Computed values

vdW-DF2 predicts that CaAgRhH₆ (space group F4̄3m) ([001] axis strained uniaxially by +0.75%) has a cell volume per atom of 10.5 Å³/atom.
PET-OMat-S (machine-learned potential) gives Ge₂Si₃ (space group Cm) a cell volume per atom of 21.6 Å³/atom.